Calculated properties

Calculations on tetragonal Ga3ZnSr (space group I-4m2, No. 119) with r2SCAN yield an energy above hull (E_hull) of 0.0 meV atom⁻¹, a cohesive energy of 2.82 eV atom⁻¹, a N(E_F) of 0.24 per eV per atom, a Sommerfeld constant without mass enhancement of 2.85 mJ/(mol K²) and a D_calc of 5.90 g/cc.

With r2SCAN, we obtain for hexagonal Cu5Gd (space group P6/mmm, No. 191) an energy above hull (E_hull) of 0.0 meV atom⁻¹, a cohesive energy of 4.08 eV atom⁻¹, a N(E_F) of 0.57 per eV per atom, a Sommerfeld constant without mass enhancement of 8.04 mJ/(mol K²) and a D_calc of 8.95 g/cc.

With r2SCAN, we obtain for orthorhombic CdNiZr (space group Cmcm, No. 63) an energy above hull (E_hull) of 0.0 meV atom⁻¹, a cohesive energy of 4.17 eV atom⁻¹, a N(E_F) of 0.39 per eV per atom, a Sommerfeld constant without mass enhancement of 2.79 mJ/(mol K²) and a D_calc of 8.11 g/cc.

Calculations on HfPd4Pt4 (space group I4/mmm) with r2SCAN yield an energy above hull (E_hull) of 8 meV atom⁻¹, a cohesive energy of 5.57 eV atom⁻¹, a N(E_F) of 1.11 per eV per atom, a Sommerfeld constant without mass enhancement of 23.49 mJ/(mol K²), a D_calc of 16.47 g/cc and a SOC-corrected formation energy of -0.506 eV atom⁻¹.

With r2SCAN, we obtain for LiPa5S8 (space group C2) an energy above hull (E_hull) of 71 meV atom⁻¹, a cohesive energy of 5.87 eV atom⁻¹, a N(E_F) of 0.61 per eV per atom, a Sommerfeld constant without mass enhancement of 20.2 mJ/(mol K²), a D_calc of 8.28 g/cc and a SOC-corrected formation energy of -1.790 eV atom⁻¹.

Calculations on hexagonal ordered SrCuAs0.5P0.5 (space group P-6m2, No. 187) with r2SCAN yield an energy above hull (E_hull) of 7 meV atom⁻¹, a cohesive energy of 3.88 eV atom⁻¹, a N(E_F) of 0.03 per eV per atom, a Sommerfeld constant without mass enhancement of 0.24 mJ/(mol K²) and a D_calc of 5.25 g/cc.

With r2SCAN, we obtain for monoclinic IrTiSr2O6 (space group C2/m, No. 12) an energy above hull (E_hull) of 0.0 meV atom⁻¹, a cohesive energy of 5.90 eV atom⁻¹, a N(E_F) of 0.28 per eV per atom, a Sommerfeld constant without mass enhancement of 6.6 mJ/(mol K²), a D_calc of 7.04 g/cc and a SOC-corrected formation energy of -2.674 eV atom⁻¹.

Calculations on tetragonal Pd14MnCr (space group P4/mmm, No. 123) with r2SCAN yield an energy above hull (E_hull) of 2 meV atom⁻¹, a cohesive energy of 4.15 eV atom⁻¹, a N(E_F) of 1.17 per eV per atom, a Sommerfeld constant without mass enhancement of 44.2 mJ/(mol K²) and a D_calc of 11.16 g/cc.

With r2SCAN, we obtain for orthorhombic SnNiTb (space group Pnma, No. 62) (remark: 4f levels left out) an energy above hull (E_hull) of 0.0 meV atom⁻¹, a N(E_F) of 0.56 per eV per atom, a Sommerfeld constant without mass enhancement of 3.96 mJ/(mol K²), a D_calc of 9.17 g/cc and a SOC-corrected formation energy of -0.710 eV atom⁻¹.

Calculations on Ca8InGa2 (space group C2/m) with r2SCAN yield an energy above hull (E_hull) of 8 meV atom⁻¹, a cohesive energy of 2.62 eV atom⁻¹, a N(E_F) of 0.27 per eV per atom, a Sommerfeld constant without mass enhancement of 7.2 mJ/(mol K²) and a D_calc of 2.73 g/cc.

With r2SCAN+rVV10, we obtain for SrCaCuSe3 (space group Cmcm) an energy above hull (E_hull) of 94 meV atom⁻¹, a cohesive energy of 4.28 eV atom⁻¹, a N(E_F) of 0.66 per eV per atom, a Sommerfeld constant without mass enhancement of 9.36 mJ/(mol K²) and a D_calc of 4.84 g/cc.

With r2SCAN+rVV10, we obtain for AuSnSb2 (space group Cmmm) an energy above hull (E_hull) of 88 meV atom⁻¹, a cohesive energy of 3.22 eV atom⁻¹, a N(E_F) of 0.44 per eV per atom, a Sommerfeld constant without mass enhancement of 4.20 mJ/(mol K²), a D_calc of 9.14 g/cc and a SOC-corrected formation energy of -0.006 eV atom⁻¹.

Calculations on orthorhombic CuSeS (space group Pmn21, No. 31) with r2SCAN yield an energy above hull (E_hull) of 49 meV atom⁻¹, a cohesive energy of 3.27 eV atom⁻¹, a N(E_F) of 0.45 per eV per atom, a Sommerfeld constant without mass enhancement of 3.21 mJ/(mol K²) and a D_calc of 5.39 g/cc.

Calculations on tetragonal Ga4AuAg (space group P4/mmm, No. 123) with r2SCAN yield an energy above hull (E_hull) of 45 meV atom⁻¹, a cohesive energy of 3.01 eV atom⁻¹, a N(E_F) of 0.29 per eV per atom, a Sommerfeld constant without mass enhancement of 4.08 mJ/(mol K²), a D_calc of 8.47 g/cc and a SOC-corrected formation energy of -0.085 eV atom⁻¹.

With r2SCAN, we obtain for orthorhombic RuFeV6 (space group Cmmm, No. 65) an energy above hull (E_hull) of 28 meV atom⁻¹, a cohesive energy of 5.07 eV atom⁻¹, a N(E_F) of 0.58 per eV per atom, a Sommerfeld constant without mass enhancement of 10.96 mJ/(mol K²) and a D_calc of 7.50 g/cc.

With r2SCAN, we obtain for monoclinic NiCa3Si3 (space group C2/m, No. 12) an energy above hull (E_hull) of 47 meV atom⁻¹, a cohesive energy of 4.12 eV atom⁻¹, a N(E_F) of 0.40 per eV per atom, a Sommerfeld constant without mass enhancement of 6.65 mJ/(mol K²) and a D_calc of 2.98 g/cc.